{"compound": "RbK(IO3)2", "space_group": "R3", "method": "r2SCAN", "unit-cell volume (hexagonal axes) [Å³]": 550.2, "number of atoms in the cell": 30}
{"compound": "tetragonal AsCaFe₂P", "space_group": "I4mm", "method": "MACE-MPA-0 (machine-learned potential)", "cell volume (Z = 2) [Å³]": 153.7, "volume per atom [Å³]": 15.37}
{"compound": "monoclinic CaCl₅Ti", "space_group": "C2/c", "method": "HSE06", "conventional cell volume [Å³]": 762.8, "number of atoms in the cell": 28}
{"compound": "triclinic C₄H₈N₂O₂Se", "space_group": "P-1", "method": "r2SCAN+D3(BJ)", "volume of the unit cell [Å³]": 326.7, "number of formula units Z": 2}
{"compound": "tetragonal Ga₃Zr", "space_group": "I4/mmm", "method": "PBE", "unit cell volume [Å³]": 140.8, "number of atoms in the cell": 8}
{"compound": "trigonal Al₂Ni", "space_group": "P-3m1", "method": "EAM (force field)", "remark": "doubtful: it relaxed to a cell whose proportions differ from the given one's by over 8%", "cell volume V (3 atoms) [Å³]": 44.54, "volume per atom [Å³]": 14.85}
{"compound": "tetragonal dichromium carbide", "space_group": "I4/mcm", "method": "r2SCAN", "unit cell volume [Å³]": 106.5, "number of atoms in the cell": 12}
{"compound": "monoclinic N₈Nb₇Ta", "space_group": "P2/m", "method": "MACE-MPA-0 (machine-learned potential)", "unit-cell volume [Å³]": 178.2, "number of formula units Z": 1}
{"compound": "hexagonal gallium monoarsenide", "space_group": "P6₃/mmc", "method": "GFN1-xTB (tight binding)", "unit-cell volume (4 atoms) [Å³]": 79.22, "volume per atom [Å³]": 19.81}
{"compound": "monoclinic Ba₃Ge₄Zn₂", "space_group": "C2/m", "method": "r2SCAN", "volume of the conventional unit cell [Å³]": 494.7, "number of atoms in the cell": 18}
{"compound": "monoclinic Cl₈IPa₂", "space_group": "C2/m", "method": "r2SCAN+rVV10", "volume of the unit cell (Z = 2) [Å³]": 772.6, "volume per atom [Å³]": 35.12}
{"compound": "tetragonal Fe₄MnNi₃Pt₂", "space_group": "P4mm", "method": "PBE", "unit cell volume [Å³]": 126.5, "number of formula units Z": 1}